Computed values

Within LDA, Y4Sb2S3 (P-3m1) (on the lattice of Bi4Sb2S3) is found to have a calculated bandgap of 0.00 eV.

monoclinic Al4Pd2Sc3 (C2/m, No. 12) was studied in r2SCAN, where its main component Vzz of the EFG tensor at Pd equals 4.85 ×10²¹ V/m², its EFG asymmetry parameter η at the Pd site equals 0.48, its unsigned quadrupole coupling constant (QCC) of Pd equals 77.4 MHz and its highest nuclear quadrupole resonance frequency of palladium equals 22.3 MHz.